DFT results

Sc4ZnGaAl2 in R-3m by r2SCAN meta-GGA -> 450 nm reflectance 53 %, 550 nm reflectance 58 %, 633 nm reflectance 59 %, 650 nm reflectance 60 %
C18H14Cl2CoN2 in P2/c by r²SCAN+rVV10 -> electron DOS effective mass 13 m_e, 300 K effective density of conduction-band states NC 1.1e+21 cm⁻³, spacing of the two lowest conduction bands in the spin channel of the CBM 0.00 eV, hole density-of-states effective mass 18 m_e, NV (300 K) 1.9e+21 cm⁻³, energy separation to the next valence band of the same spin 0.00 eV
SrPdBi in P63/mmc by r²SCAN+rVV10 -> CIELAB lightness L* 71, colour parameter a* -1, CIE b* -4, chroma C* 4
tetragonal TiVMoZn in P4mm by r2SCAN meta-GGA -> principal EFG component Vzz at the Zn site -3.38 ×10²¹ V/m², asymmetry parameter η of the Zn EFG tensor 0.00, absolute value of the nuclear quadrupole coupling constant of zinc 9.97 MHz, highest NQR transition frequency for Zn 2.99 MHz
tetragonal VW6Mo in P4/mmm by r2SCAN meta-GGA -> principal EFG component Vzz at the V site -0.27 ×10²¹ V/m², asymmetry parameter η of the V EFG tensor 0.00, absolute value of the nuclear quadrupole coupling constant of vanadium 0.341 MHz, highest NQR transition frequency for V 0.073 MHz, principal EFG component Vzz at the Mo site 0.51 ×10²¹ V/m², asymmetry parameter η of the Mo EFG tensor 0.00
a-HfO2, substitutional Si on the O site, mean of the individual site values by HSE06 hybrid DFT (remark: this method missed its lab check; a learned potential made the glass) -> 0 → -1 charge transition level above the valence band top, atoms fixed in the relaxed structure of charge state 0 5.42 eV, vertical (Franck–Condon) 0 → -1 transition level below the CBM 0.21 eV, -1 → 0 charge transition level above the valence band top, atoms fixed in the relaxed structure of charge state -1 3.15 eV, vertical (Franck–Condon) -1 → 0 transition level below the CBM 2.50 eV, -1 → -2 charge transition level above the valence band top, atoms fixed in the relaxed structure of charge state -1 5.12 eV, vertical (Franck–Condon) -1 → -2 transition level below the CBM 0.56 eV
tetragonal FeNiIr2 in I-4m2 by r2SCAN meta-GGA -> absolute value of the spin moment μS at the Fe site (SOC included) 3.14 μ_B, absolute value of the spin moment μS at the Ni site (SOC included) 0.59 μ_B, absolute value of the spin moment μS at the Ir site (SOC included) 0.20 μ_B, total ms (with SOC) 3.96 μB per formula unit
Mg2VNi9 in P4/mmm by r2SCAN meta-GGA -> mean atomic volume 11 A^3/atom
monoclinic CsRb2InBrCl3 in Pm by r2SCAN meta-GGA -> ΔEf -1.9 eV atom⁻¹
hexagonal Co2Si in P-62m by r2SCAN meta-GGA -> minimum optical phonon frequency ω_min at the Γ point (imaginary modes negative) 134.6 cm-1
rhombohedral NaTlO2 in R-3m, electron carriers by HSE06 + spin-orbit coupling -> Seebeck coefficient S at T = 600 K and doping concentration 1e+18 cm⁻³ -418 μV K⁻¹, Seebeck coefficient S at T = 600 K and doping concentration 1e+19 cm⁻³ -226 μV K⁻¹, Seebeck coefficient S at T = 600 K and doping concentration 1e+20 cm⁻³ -78 μV K⁻¹
a-SiO2 with a GaPt overlayer by r2SCAN meta-GGA (remark: a learned potential made the glass) -> effective workfunction Φ_eff 4.337 eV, vacuum WF of the gate electrode with the dielectric removed 4.566 eV, unrelaxed work of adhesion 0.132 J/m2
SrCa2PbTe4 in P2/m by WC -> harmonic average of the effective mass of holes over crystal directions 0.558 m_e
cubic LiV2O4 in Fd-3m, bands: r2scan, kelvin: 600 by r²SCAN+DMFT on the frontier bands at 600 K, paramagnetic -> theoretical electronic gap of the paramagnetic phase from dynamical mean-field theory applied to the frontier bands 0.0 eV, single-axis long-lived local moment of the paramagnetic phase with the frontier bands treated in DMFT 1.2 μ_B
tetragonal ordered Sr0.5Ca0.5O in I4_1/amd by DFT (PBEsol) -> electron effective mass 0.53 m_e
Ti3Te4 in C2/m, neutral Te vacancy, site 4i at 0.36 0 0.03, Te-rich by r²SCAN+rVV10 -> energy of formation with atoms fixed at their unrelaxed positions 3.73 eV
cubic Ta3Ni20B6 in Fm-3m by r2SCAN meta-GGA -> CIELAB lightness L* 80, colour parameter a* 1, CIE b* 5, chroma C* 6
cubic Ni2AlO4 in Fd-3m by r2SCAN meta-GGA (remark: the magnetic order is undecided) -> maximum on-site magnetic moment 1.34 μ_B, magnetisation μ0M 0.53 T, absolute value of the spin polarization at EF 100 %, energy of the lowest non-ferromagnetic order relative to the ferromagnetic state 3 meV per magnetic atom
tetragonal CoRu3Ir12 in P4/mmm, 193Ir Mössbauer resonance by r2SCAN meta-GGA -> mean isomer shift δ with respect to metallic iridium 0.42 mm/s
monoclinic Rb2Na2OsO6 in C2/m by r2SCAN meta-GGA -> electron effective mass 1.80 m_e
Rb4V6O12(TeO6)(TeO3)2 in R-3c by r2SCAN meta-GGA -> 5p orbital population per Te atom (occupied states) 1.5, occupied Te 5p band center relative to the valence band maximum -4.92 eV, 2p orbital population per O atom (occupied states) 4.8, occupied O 2p band center relative to the valence band maximum -2.22 eV
triclinic ZnCo2SbO6 in P1 by HSE06 hybrid DFT (remark: In HSE06's run a moment on Co fell from 1.95 to 0.01 μB. In many like cases that we examined, a state that kept its moment lay lower in HSE06, so this gap may be a higher state's, and far off) -> largest sphere-integrated Co moment magnitude 2.58 μ_B
monoclinic Mg2Pd4Pt3 in C2/m by r2SCAN meta-GGA -> absorption cross section per unit volume of a small sphere in water from 400 to 700 nm 14 μm²/μm³, absorption cross section per unit volume of a small sphere in water from 700 to 1350 nm 3.7 μm²/μm³
tetragonal MnAu8 in I4/mmm by DFT (PBEsol) -> electronic mean free path λ at T = 300 K weighted by contribution to the current 12 nm, current spin polarisation magnitude abs(P) 0.0 %
amorphous Ga2O3, W on Ga's site by HSE06 hybrid DFT (remark: this method failed its lab check; a learned potential made the glass) -> σ of ε(+3/+2) − E_VBM over sites 0.24 eV, σ of ε(+2/+1) − E_VBM over sites 0.31 eV
monoclinic In4PN2Sb in Pm by HISS -> electronic density of states near the Fermi level (within about 0.2 eV) 0.045 states/eV per atom
monoclinic CaMnF5 in C2/c by r²SCAN+U -> mean Bader atomic volume of calcium 11.8 Å³, mean Bader atomic volume of manganese 7.5 Å³, mean Bader atomic volume of fluorine 16.2 Å³
rhombohedral Mg4Pt2Ag in R-3m by r2SCAN meta-GGA -> theoretical density 7.85 g/cc, energy above the lowest-energy combination of other phases 6 meV atom⁻¹, cohesive energy 3.65 eV atom⁻¹, total DOS at the Fermi energy 0.35 per eV per atom
tetragonal Nb2NiAu in P4/mmm by r2SCAN meta-GGA -> absolute value of the spin moment μS at the Ni site (SOC included) 0.45 μ_B
orthorhombic Al3GaC2O2 in Fmm2, [010] axis strained uniaxially by +0.8% by r²SCAN+SOC -> mean atomic volume 11 A^3/atom
orthorhombic Ca2InN in Cmcm by r²SCAN + spin-orbit coupling (remark: The undoped crystal's own electrons and holes change the coefficient by 10 μV/K or more up to 10²¹ per cm³ at 300 K, up to 10²¹ at 600 K and up to 10²¹ at 900 K, and the second set's often at heavier doping and lower temperature too. Those values hang on the overlap, and on giving electrons and holes the same relaxation time. r2SCAN can close a real gap. HSE06 gives these bands no gap) -> thermoelectric power of the undoped crystal parallel to the c axis at 300 K 14 μV K⁻¹, thermoelectric power of the undoped crystal parallel to the c axis at 600 K 13 μV K⁻¹, thermoelectric power of the undoped crystal parallel to the c axis at 900 K 10 μV K⁻¹
beta-SiC, substitutional B on the C site next to a Si vacancy by HSE06 hybrid DFT (remark: B_C–v_Si(-1) can rearrange into a lower defect; shallow levels aren't counted) -> lowest stable charge state q_min -1 e